Within r²SCAN, FeMnCr (P3m1) is found to have a magnetic moment at the Cr site of -1.97 Bohr magnetons, a magnetic moment at the Mn site of 3.15 Bohr magnetons and a magnetic moment at the Fe site of 2.72 Bohr magnetons.
Within r2SCAN+rVV10, AlSb (P42/mnm) (at T = 600 K) is found to have a percentage ratio of third-order to harmonic forces under classical thermal sampling of 26, a four-phonon percentage of the total scattering rate of heat-carrying phonons of 24 and a Wigner coherence term as a percentage of total κL of 1.
Within r2SCAN+rVV10 shifted to the HSE06 gap, InYS2 (R3m) is found to have a RI (long-wavelength limit) of 2.77, a high-frequency dielectric constant ε∞ of 7.70, a refractive index at a wavelength of 589 nm of 3.16, a Δn (long-wavelength limit) of 0.125, a 589 nm birefringence of 0.155 and a direct absorption onset at α = 1 μm⁻¹ of 2.53 eV.
A N(i) center in Al4Sr (I4/mmm) was studied in r²SCAN, where its E_bind (single N interstitial) equals 1.05 eV and its ΔV on adding one N atom equals 2.5 Å^3.
ZnAl2S4 (Fd-3m) (at 300 K) was studied in r²SCAN, where its phonon frequency at 50% of cumulative κ_lat (grain size 100 nm) equals 87 cm-1 and its phonon frequency at 90% of cumulative κ_lat (grain size 100 nm) equals 236 cm-1.
Within r2SCAN+rVV10, C9H9NO5S (P-1) is found to have an E above hull of 201 meV/atom, an energy of cohesion of 4.94 eV/atom and a theoretical density of 1.75 g/cm^3.
Within AM05, Cu2CdPbSTe3 (Cm) is found to have a calculated energy gap of 0.00 eV.
Within r²SCAN, Al5Mn2Ti (I4/mmm) is found to have a plasma frequency ωp of 2.87 eV, a vF,rms of 4.07 ×10⁵ m/s, a ρλ of 26.3 ×10⁻¹⁶ Ω m², a min. plasma freq. of 1.88 eV, a maximum plasma frequency of 3.25 eV and a ρ × λ (best axis) of 21.2 ×10⁻¹⁶ Ω m².
MgAg2Li2F6 (C2/m) was studied in r²SCAN, where its hole effective mass along a direction 5° from [101] equals 1.9 m_e and its mh* along b equals 14 m_e.
Within r²SCAN, BaNbF6 (R-3m) is found to have a theoretical density of 2.99 g/cm^3.
Within GGA-PBEsol, sillenite TiBi12O20 is found to have a calculated Eg^dir of 2.69 eV.
Within r²SCAN, NpCaF6 (Fm-3m) is found to have a saturation magnetisation μ_0M_s of 0.20 T.
Ni3TeO8 (P2) was studied in r2SCAN+U (remark: without LO-TO splitting), where its highest phonon wavenumber at q = 0 (without LO–TO splitting) equals 717 cm-1.
Within r²SCAN, the (10-10) surface of La4InO3 (P63/mmc) is found to have a surface formation energy of 0.84 J/m2.
Within r2SCAN + SOC, Ga7Pt3 (Im-3m) (remark: The undoped crystal's own electrons and holes change the coefficient by 10 μV/K or more up to 10²¹ per cm³ at 300 K, up to 10²¹ at 600 K and up to 10²¹ at 900 K, and the second set's often at heavier doping and lower temperature too. Those values, of which some even have their sign reversed, hang on the overlap, and on giving electrons and holes the same relaxation time. HSE06 gives these bands no gap) is found to have an undoped Seebeck coefficient at 300 K of -1 μV K⁻¹, an undoped Seebeck coefficient at 600 K of -1 μV K⁻¹ and an undoped Seebeck coefficient at 900 K of -1 μV K⁻¹.
Cu2Pd3Y3 (Cmcm) was studied in r²SCAN, where its unscreened Drude plasma energy equals 3.15 eV, its minimum unscreened plasma energy over polarizations equals 2.57 eV, its lowest plasmon energy equals 10.06 eV, its quasi-static Q_LSPR (−ε1/ε2) at 633 nm equals 0.29, its solar-weighted absorptance of an optically thick sample equals 41 % and its visible light transmittance of a 10 nm film equals 33 %.